DFT results

Calculations on tetragonal CrTa$_2$B$_2$ (P4/mbm) with r²SCAN yield an electron-phonon coupling parameter λ$_{ep}$ of 0.20, a partial λ of the lowest three phonon branches relative to λ$_{tot}$ of 14 %, a superconducting transition temperature of 0.00 K, an anisotropic superconducting transition temperature of 0.00 K, a renormalized Sommerfeld coefficient γ$_0$(1 + λ$_{ep}$) of 4.2 mJ/(K² mol of formula units) and a density of states at the Fermi level for both spins of 0.30 per eV per atom. With PBEsol + spin-orbit coupling, we obtain for tetragonal PtBaSi$_3$ (I4mm) an electron-phonon coupling parameter λ$_{ep}$ of 0.46, a partial λ of the lowest three phonon branches relative to λ$_{tot}$ of 20 %, a superconducting transition temperature of 0.96 K, an anisotropic superconducting transition temperature of 1.1 K, a McMillan superconducting critical temperature of 1.1 K and an Allen–Dynes T$_c$ of 1.2 K. Experimentally, it has an electron–phonon coupling constant of 0.5 (BaNiSn3 type) and a superconducting temperature of 2.25 K (BaNiSn3 type). Calculations on cubic Ir$_7$Mg$_4$As$_6$ (Im$\bar{3}$m) with PBEsol + spin-orbit coupling yield an electron-phonon coupling parameter λ$_{ep}$ of 0.36, a partial λ of the lowest three phonon branches relative to λ$_{tot}$ of 15 %, a superconducting transition temperature of 0.10 K, an anisotropic superconducting transition temperature of 0.00 K, a McMillan superconducting critical temperature of 0.12 K and an Allen–Dynes T$_c$ of 0.12 K. Calculations on cubic Ru$_7$Sc$_4$Ge$_6$ (Im$\bar{3}$m) with r²SCAN yield an electron-phonon coupling parameter λ$_{ep}$ of 0.37, a partial λ of the lowest three phonon branches relative to λ$_{tot}$ of 9 %, a superconducting transition temperature of 0.17 K, an anisotropic superconducting transition temperature of 0.16 K, a McMillan superconducting critical temperature of 0.19 K and an Allen–Dynes T$_c$ of 0.19 K. With PBEsol + spin-orbit coupling, we obtain for hexagonal Al$_2$PtHf$_6$ (P$\bar{6}$2m) an electron-phonon coupling parameter λ$_{ep}$ of 0.98, a partial λ of the lowest three phonon branches relative to λ$_{tot}$ of 56 %, a superconducting transition temperature of 4.6 K, an anisotropic superconducting transition temperature of 5.6 K, a McMillan superconducting critical temperature of 4.9 K and an Allen–Dynes T$_c$ of 5.2 K. Calculations on CaRuAsF (P4/nmm) with r²SCAN yield an electron-phonon coupling parameter λ$_{ep}$ of 0.19, a partial λ of the lowest three phonon branches relative to λ$_{tot}$ of 36 %, a superconducting transition temperature of 0.00 K, an anisotropic superconducting transition temperature of 0.00 K, a renormalized Sommerfeld coefficient γ$_0$(1 + λ$_{ep}$) of 2.6 mJ/(K² mol of formula units) and a density of states at the Fermi level for both spins of 0.23 per eV per atom. Calculations on monoclinic Pd$_3$NiSi$_4$ (P2$_1$/m) with r²SCAN yield an electron-phonon coupling parameter λ$_{ep}$ of 0.35, a partial λ of the lowest three phonon branches relative to λ$_{tot}$ of 17 %, a superconducting transition temperature of 0.00 K, an anisotropic superconducting transition temperature of 0.18 K, a renormalized Sommerfeld coefficient γ$_0$(1 + λ$_{ep}$) of 6.6 mJ/(K² mol of formula units) and a density of states at the Fermi level for both spins of 0.26 per eV per atom. Calculations on hexagonal Hf$_2$S (P6$_3$/mmc) with PBEsol + spin-orbit coupling yield an electron-phonon coupling parameter λ$_{ep}$ of 0.32, a partial λ of the lowest three phonon branches relative to λ$_{tot}$ of 33 %, a superconducting transition temperature of 0.00 K, an anisotropic superconducting transition temperature of 0.00 K, a renormalized Sommerfeld coefficient γ$_0$(1 + λ$_{ep}$) of 4.5 mJ/(K² mol of formula units) and a density of states at the Fermi level for both spins of 0.48 per eV per atom.